In2GaAlAs4 in Pm, no. 6 by MACE-MPA-0 (machine-learned potential) → maximum zone-centre vibrational frequency of the computational cell 332.9 cm-1, E_mix (ref. In3AlAs4 and Ga3AlAs4, both Amm2) 18.17 meV/atom
CaYPt2Cd in C2, no. 5 by PET-OMAD-S (machine-learned potential) → maximum zone-centre vibrational frequency of the computational cell 231.0 cm-1, E_mix (ref. Ca2Pt2Cd and Y2Pt2Cd, both Immm) 2.672 meV/atom
ZnPb3Te4 in P-43m, no. 215 by SevenNet-l3i5+D3(BJ) (machine-learned potential) → maximum zone-centre vibrational frequency of the computational cell 163.6 cm-1
SiSeS in P21 by MACE-MPA-0+D3(BJ) (machine-learned potential) → maximum zone-centre vibrational frequency of the computational cell 521.1 cm-1, E_mix (ref. SiS2 and SiSe2, both P21/c) 7.830 meV/atom
Sn2SiGe5 in Cm, no. 8 by PET-OMat-S (machine-learned potential) → maximum zone-centre vibrational frequency of the computational cell 355.2 cm-1, E_mix (ref. SnSi3 and SnGe3, both Cm) 2.236 meV/atom
Mg3ZnO2S2 in C2 by DFT-r2SCAN → maximum zone-centre vibrational frequency of the computational cell 514.8 cm-1, E_mix (ref. Zn2OS and Mg2OS, both I-42d) -1.459 meV/atom
MgTlInSnS4 in I222, no. 23 by PET-OMAD-S (machine-learned potential) → maximum zone-centre vibrational frequency of the computational cell 362.7 cm-1
Al3GaP2As2 in Amm2 by DFT-HSE06 → maximum zone-centre vibrational frequency of the computational cell 425.3 cm-1
CsRb3C4N4 in Fmm2, no. 42 by DFT-HSE06 → maximum zone-centre vibrational frequency of the computational cell 2176 cm-1, E_mix (ref. RbCN and CsCN, both Pmmn) 1.973 meV/atom
BaSrZr2O6 in R3, no. 146 by DFT-r2SCAN → maximum zone-centre vibrational frequency of the computational cell 660.6 cm-1, E_mix (ref. SrZrO3 and BaZrO3, both R-3) 0.668 meV/atom
MoW3S12 in P4, no. 75 by HSE06+D3 → maximum zone-centre vibrational frequency of the computational cell 587.5 cm-1
Ag4Au4SeS3 in Cm by PET-OMat-S+D3(BJ) (machine-learned potential) → maximum zone-centre vibrational frequency of the computational cell 315.5 cm-1
SnTa2O6 in C2/c, no. 15 by DFT-r2SCAN → maximum zone-centre vibrational frequency of the computational cell 917.8 cm-1
chalcopyrite copper gallium sulfide by HSEsol → maximum zone-centre vibrational frequency of the computational cell 375.4 cm-1
La2O2BrI in P4mm, no. 99 by HSE06+D3(BJ) → maximum zone-centre vibrational frequency of the computational cell 542.3 cm-1
RbK3Zn2Se4 in Cm, no. 8 by DFT-HSE06 → maximum zone-centre vibrational frequency of the computational cell 219.6 cm-1, E_mix (ref. K2ZnSe2 and Rb2ZnSe2, both Ibam) 2.660 meV/atom
Mg2ScAl3O8 in R-3m, no. 166 by DFT-r2SCAN → maximum zone-centre vibrational frequency of the computational cell 730.3 cm-1, E_mix (ref. MgAl2O4 and MgSc2O4, both Fd-3m) 41.45 meV/atom
Na7LiO4 in Imm2, no. 44 by HISS → maximum zone-centre vibrational frequency of the computational cell 448.4 cm-1, E_mix (ref. Li2O and Na2O, both P42/mnm) 26.33 meV/atom